First-principles data

Calculations on Cu1 Ni1 S4 Y1 (P4_122, #91) with r2SCAN+rVV10 yield an enthalpy of formation of -0.99 eV/atom.

Calculations on Ca1 Cr1 O12 P4 (C2/c, #15) with HSE yield a computed smallest direct band-gap energy E_g,dir of 4.03 eV.

With r2SCAN+U, we obtain for a random alloy of Ni0.375Zn0.625WO4 (P2/c) an average volume per atom of 10.9 Å³ per atom.

With r2SCAN+U, we obtain for NiAu2InO6 (C2/c) a size of the spin moment per nickel atom with spin-orbit interaction included of 1.03 Bohr magnetons.

With r²SCAN, we obtain for Bi1 In1 N2 Zr4 (P-6m2, #187) a DOS at the Fermi level of 0.59 per eV per atom.

With r2SCAN+rVV10, we obtain for Bi5 Er8 Pb3 Te24 (Cm, #8) a crystallographic density D_x of 7.44 g/cm^3, an energy relative to competing phases of 56 meV/atom and an electronic density of states at the Fermi level N(E_F) of 0.30 per eV per atom.

With r²SCAN, we obtain for Cl2 Cs1 F4 Ta1 (P4_2/mcm, #132) a shortest Ta–F distance of 1.90 Å, a shortest Ta–Cl distance of 2.37 Å and a shortest Cs–F distance of 3.24 Å.

With r²SCAN, we obtain for Li2 O4 Sr1 Ti1 (I-42m, #121) (with the lattice vectors of Li2BaTiO4) a lowest zone-center optical phonon frequency (negative if imaginary) of 120.8 1/cm, a mean high-frequency relative permittivity of 3.300, an isotropically averaged refractive index n(λ → ∞) of 1.817 and a linear birefringence (e-ray index minus o-ray index) of 0.010.

With r2SCANh, we obtain for Lu2 S2 Sc2 Se2 Te3 (P-1, #2) a computed band gap E_g of 1.03 eV.

Calculations on Cu2 S2 Se2 Sn1 Zn1 (Fmm2, #42) with r²SCAN yield a net magnetization of 0.00 μ_B/atom.

Calculations on Ba1 Ca1 Pb1 (Pnma, #62) with r²SCAN yield an enthalpy of formation of -0.79 eV/atom.

Calculations on Cd1 F8 Pb3 (Pm-3m, #221) with HSE yield a computed band gap E_g of 5.64 eV.

With r²SCAN, we obtain for Li2 Mg1 S4 Si1 (I-42m, #121) an E_onset (α = 10 μm⁻¹) of 4.721 eV, an optical reflectance for 589 nm light of 13.43 %, a real part of the complex refractive index at 589 nm of 2.157, an extinction coefficient at 589 nm of 0.000, a real part of the complex refractive index at 193 nm of 2.578 and an extinction coefficient at 193 nm of 1.284.

Calculations on Mg1 Mn5 Se6 (P-62m, #189) with r²SCAN yield a unit cell dimension a of 7.769 Å, a c of 5.599 Å, a crystallographic density D_x of 4.384 g/cm^3, an avg. NN distance r_NN of 2.589 Å and a mean interatomic distance between manganese and its 5 nearest neighbouring atoms of 2.673 Å.

With GGA-PBEsol, we obtain for UCo6Ge6 (P6/mmm) (+2.4% uniaxial strain along [11-20]) (remark: doubtful) a net magnetization of 0.18 μ_B/atom.

With r2SCAN+rVV10 shifted to the HSE06 gap, we obtain for HgAsP (R3m) an ordinary refractive index at 589 nm of 4.71 and a n_c(589 nm) of 4.51.

Calculations on monolayer WSSe stacked on monolayer CdPSe3 with r2SCAN+rVV10 with HSE06 band edges yield a conduction-band offset (top layer minus the bottom layer) of 0.529 eV.

With r²SCAN, we obtain for Mg5CdS2Se4 (P1) a crystallographic density D_x of 3.339 g/cm^3, an avg. NN distance r_NN of 2.501 Å, a unit cell dimension a of 7.200 Å, a cell parameter along the b axis of 7.201 Å, a c of 7.206 Å and an average nearest-neighbor distance at the 4-coordinate Mg site of 2.537 Å.

Calculations on FeB-type thorium monosilicide with r²SCAN yield a modulus of elasticity in shear of 37 GPa and an E-modulus of 98 GPa.

With r2SCAN+rVV10, we obtain for C9H8BrN3O (P-1, #2) an electron mass parallel to the a-axis of 4.4 m₀ and an effective mass of electrons at an angle of 2° to the normal of the ab plane of 37 m₀.

With r²SCAN, we obtain for Ir1 Ru5 W2 (I4/mmm, #139) a N(E_F) including spin-orbit coupling of 0.72 per eV per atom and an atomization energy per atom with SOC of 6.60 eV/atom.

Calculations on Ge1 Te4 Zn2 (I-42m, #121) (at a temperature of 300 K) with r2SCAN+rVV10 yield a 50% quantile of the κ_L-weighted phonon frequency distribution for a 100 nm grain size of 37 1/cm and a 90% quantile of the κ_L-weighted phonon frequency distribution for a 100 nm grain size of 70 1/cm.

With HSE, we obtain for an antimony-on-silicon substitution (SbSi) in Ir1 Pt1 Si4 (Fddd, #70) (1-in-16 replacement) an electronic density of states near the Fermi level (within about 0.4 eV) of 0.156 states/eV per atom.

With r2SCAN+rVV10, we obtain for Im-3m Na(111) on P-6m2 MoC(11-20), fit 3 a work of separation (WoS) of 1.60 J/m², a minimum atom–atom distance between film and substrate of 2.64 Å and a work function difference (film minus the substrate) of -1.71 eV.